DFT results

Q: What does HSEsol give for the (11-20) surface plane of rhombohedral F2 Tl1 V1 (R-3m) (4.9 Å thin film) (remark: doubtful: this k-mesh is coarse for a metal)?
A: The WF is 3.0 eV.

Q: What does r²SCAN give for the (20-1) surface plane of monoclinic N1 Rh2 Zr6 (C2/m) (Zr termination above ZrRh)?
A: The WF is 3.9 eV.

Q: What does r²SCAN give for the (101) surface plane of tetragonal Ba3 O7 Sc2 (I4/mmm) (Ba termination above O, Ba and O)?
A: The WF is 3.5 eV.

Task: estimate the PBEsol result for the (2-1-13) surface plane of rhombohedral Sn1 V8 (R-3).
Answer: WF 4.7 eV